- Cs₂CuCl₄ (space group #62): HSEsol (remark: from a calculation that gave no moduli) C11 21.3 GPa, C12 6.8 GPa, C13 11.2 GPa, C33 21.6 GPa, C44 -1.4 GPa, C66 2.7 GPa
- Cu₅CoAl₄ (space group #123): PET-OMat-S (machine-learned potential) C11 115.5 GPa, C12 134.8 GPa, C13 118.6 GPa, C33 173.6 GPa, C44 81.00 GPa
- cubic SiB₆: B3LYP (remark: from a calculation that gave no moduli) C11 418 GPa, C12 18.2 GPa, C13 18.2 GPa, C33 418 GPa, C44 -5.4 GPa, C66 -5.4 GPa
- Zn₂GaAl₂ (space group #164): SevenNet-l3i5 (machine-learned potential) C11 71.61 GPa, C12 64.16 GPa, C13 49.67 GPa, C33 43.50 GPa, C44 8.35 GPa
- NiO (space group #131): WC C11 279.7 GPa, C12 112.3 GPa, C13 183.1 GPa, C33 457.9 GPa
- ScLiO₂ (space group #166): SevenNet-0 (machine-learned potential) C11 211.3 GPa, C12 72.49 GPa, C13 45.28 GPa, C33 265.9 GPa, C44 -6.67 GPa, highest phonon frequency at q = 0 for the cell used in the calculation 780.7 1/cm
- Li₂ZnAsS₄ (space group #121): PBEsol (remark: doubtful: the cell is unstable against strain in DFT) C11 59.67 GPa, C12 43.35 GPa, C13 34.29 GPa, C33 55.65 GPa, C44 14.26 GPa
- Ag₄Se₃ (space group #141): MACE-MPA-0 (machine-learned potential) C11 42.35 GPa, C12 25.22 GPa, C13 41.26 GPa, C33 73.98 GPa, C44 -0.09 GPa
- MgFe₂O₄ (space group #74): r²SCAN+D4 (remark: in the model cell's axes, which needn't be the real crystal's) C11 304 GPa, C12 109 GPa, C13 136 GPa, C33 273 GPa, C44 98.7 GPa, C66 63.2 GPa
- W₅B₂₁ (space group #176): r²SCAN+D4 (remark: in the model cell's axes, which needn't be the real crystal's) C11 650 GPa, C12 111 GPa, C13 149 GPa, C33 567 GPa, C44 277 GPa, C66 270 GPa
- CuGaTi₂S₆ (space group #146): MACE-MPA-0 (machine-learned potential) C11 122.5 GPa, C12 57.32 GPa, C13 47.11 GPa, C33 119.1 GPa, C44 3.99 GPa
- NaIF₂ (space group #194): PBEsol+D3(BJ) (remark: doubtful: the cell is unstable against strain in DFT) C11 43.75 GPa, C12 14.00 GPa, C13 18.01 GPa, C33 56.26 GPa, C44 -37.63 GPa